Simulation summary

At the r²SCAN+rVV10 level, C27H34N6RuSi3 in R3, #146 shows a unit cell volume (hexagonal axes) of 2160 Å³ and a number of atoms in the cell of 213.

At the r²SCAN level, H2NaPd3 in Cmmm, #65 shows a cell volume V of 136.7 Å³, a number of atoms in the cell of 12 and a volume per atom of 11.39 Å³.

According to r²SCAN+rVV10, Br8CsPaTl2 in P2/m, #10 has a volume of the unit cell (12 atoms) of 458.3 Å³ and a volume per atom of 38.19 Å³.

According to r²SCAN+rVV10, As2SbSc5 in Pnma, #62 has a unit cell volume of 671.7 Å³, a number of formula units Z of 4 and a volume per atom of 20.99 Å³.

At the PET-OMat-S (machine-learned potential) level, Cu2Ir in I4/mmm, #139 shows a unit-cell volume (Z = 2) of 77.13 Å³.

According to GGA-PBEsol, AlN6Sc5 in P2/m, #10 has a unit cell volume (Z = 1) of 128.5 Å³.

At the r²SCAN level, As3Ga2H3MgSe in Cmc2_1, #36 shows a unit cell volume (40 atoms) of 821.2 Å³ and a volume per atom of 20.53 Å³.

At the r²SCAN level, BrGeI in Pnma, #62 shows a conventional cell volume (12 atoms) of 444.7 Å³.

According to GGA-PBEsol, SrCu2Ag3 in R3m has a volume of the unit cell (hexagonal axes) of 332.4 Å³ and a number of atoms in the cell of 18.

According to r²SCAN, As2MgNi3 in C2/m, #12 has a unit cell volume of 329.3 Å³ and a number of formula units Z of 4.

According to GGA-PBEsol, Fe3In2B2 in Cmmm has a volume of the conventional unit cell (14 atoms) of 164.1 Å³.

According to r²SCAN, CaFe2O12Si4 in C2, #5 (remark: not the ground state) has a unit cell volume (Z = 2) of 430.8 Å³ and a volume per atom of 11.34 Å³.

According to rigid-ion Morse (force field), Zn2SnGeO6 in R3 has a volume of the unit cell (hexagonal axes) of 313.5 Å³ and a number of formula units Z of 3.

At the vdW-DF-cx level, HfSe4Zr in P2_1/m, #11 shows a volume of the conventional unit cell of 274.9 Å³ and a number of atoms in the cell of 12.

According to r²SCAN+U, quadruple perovskite Cu3Fe4GdO12 has a volume of the conventional unit cell (40 atoms) of 402.0 Å³ and a volume per atom of 10.05 Å³.

At the SevenNet-l3i5 (machine-learned potential) level, BrFe2P in R3m, #160 shows a volume of the conventional unit cell (hexagonal axes) of 204.1 Å³ and a number of formula units Z of 3.

According to WC, cubic perovskite CsF3Mg has a cell volume V (Z = 1) of 73.48 Å³ and a volume per atom of 14.70 Å³.

At the PET-OMAD-S (machine-learned potential) level, CsAgBr2 in R-3m shows a unit cell volume (hexagonal axes, Z = 3) of 381.7 Å³ and a volume per atom of 31.81 Å³.

According to CHGNet 0.3.0 (machine-learned potential), L12 Ni3Pt in Pm-3m has a cell volume V of 48.48 Å³ and a number of atoms in the cell of 4.

According to GGA-PBEsol, Al3IrRu4Ti2 in P4mm, #99 has a conventional cell volume (Z = 1) of 136.1 Å³.

According to rVV10, S4Te2W3 in P1, #1 has a unit cell volume of 193.9 Å³, a number of atoms in the cell of 9 and a volume per atom of 21.54 Å³.

At the GGA-PBEsol level, WRu2Cu in Fm-3m shows a volume of the conventional unit cell of 217.2 Å³ and a number of atoms in the cell of 16.

According to r²SCAN, Be4CCo in Cmcm, #63 has a cell volume V (Z = 4) of 183.4 Å³.

At the DFT-LDA level, AlGaIn2Sb4 in Pmm2, #25 shows a volume of the unit cell (8 atoms) of 246.3 Å³.

At the PET-OMat-S (machine-learned potential) level, BaLaNO in R3m shows a unit cell volume (hexagonal axes, Z = 3) of 243.6 Å³ and a volume per atom of 20.30 Å³.

At the r²SCAN level, CI3Y3 in P-31m, #162 shows a conventional cell volume of 428.8 Å³ and a number of atoms in the cell of 14.

According to r²SCAN+rVV10, Br4PoZn3 in P1, #1 has a cell volume (8 atoms) of 238.0 Å³.

At the GGA-PBEsol level, C2CrN2V3 in P-6m2, #187 shows a unit cell volume of 68.79 Å³ and a number of formula units Z of 1.

According to r²SCAN+rVV10, KCl3 in Pnnm has a unit cell volume of 225.0 Å³ and a number of formula units Z of 2.

At the GGA-PBEsol level, AlMnV2 in P4_2/mmc, #131 shows a unit cell volume of 100.2 Å³ and a number of atoms in the cell of 8.

According to r²SCAN+rVV10, Mn4N4Th in I4/m, #87 has a volume of the unit cell of 211.1 Å³ and a number of atoms in the cell of 18.

According to TPSS, BrClCs2 in P4/mmm, #123 has a unit cell volume of 158.7 Å³, a number of formula units Z of 1 and a volume per atom of 39.69 Å³.